First-principles data

| Compound | Space group | System | Method | Minimum optical phonon frequency ω_min at the Γ point (imaginary modes negative) [1/cm] |
|---|---|---|---|---|
| trigonal Ba2Cu intermetallic | P-3m1, #164 | - | HISS+SOC | 51.19 |
| HfSn3SSe7 | P3m1 | -2.4% biaxial strain in the (0001) plane | rVV10 | 14.49 |